According to r2SCAN+rVV10, monoclinic ScAs3Se6 in C2/c, #15 has a unit cell volume (Z = 8) of 2035 Å³. According to r2SCAN+U, FeF2 in C2/m has a unit cell volume of 228.8 Å³, a number of formula units Z of 6 and a volume per atom of 12.71 Å³. According to r2SCAN+rVV10, TbErCl6 in C2 has a unit cell volume (Z = 2) of 473.8 Å³. At the HSE level, tetragonal InAlSb2 in P-4m2, #115 shows a unit cell volume of 256.6 Å³ and a number of formula units Z of 2. At the PET-OMat-S (machine-learned potential) level, tetragonal Ba2CeMoS6 in P4/mmm, #123 shows a unit cell volume (Z = 1) of 262.8 Å³. According to PBE+D4, B3 BeTe has a unit cell volume (8 atoms) of 175.3 Å³. According to GGA-PBEsol, rhombohedral Ge2ZrSnO6 in R3m, #160 has a unit cell volume (hexagonal axes, Z = 3) of 419.1 Å³. According to GGA-PBEsol, Y2SeS in R3m has a unit cell volume (hexagonal axes) of 262.3 Å³ and a number of formula units Z of 3. According to GGA-PBEsol, tetragonal YInGa2N4 in I-4, #82 has a unit cell volume of 220.4 Å³ and a number of atoms in the cell of 16. According to GGA-PBE, HfGeSi2N4O2 in P1 has a unit cell volume of 139.4 Å³ and a number of formula units Z of 1. According to optB86b-vdW, hexagonal Laves phase ScFe2 in P6_3/mmc, #194 has a unit cell volume (Z = 4) of 162.5 Å³. At the CHGNet 0.3.0+D3(BJ) (machine-learned potential) level, cubic CaSiO3 perovskite shows a unit cell volume of 45.68 Å³ and a number of atoms in the cell of 5.